{"formula": "tetragonal PrOI(001)/tetragonal CuInSe₂(101) junction", "xc": "r2SCAN+rVV10 with HSE06 band edges", "remark": "4f levels left out", "valence offset (film less substrate) [eV]": -1.16, "conduction offset (film less substrate) [eV]": 2.42}
{"formula": "R-3m RbYS2(10-14) on I-42d SiO2(100)", "xc": "r2SCAN+rVV10 with HSE06 band edges", "valence offset (film less substrate) [eV]": 2.64, "conduction offset (film less substrate) [eV]": -1.97}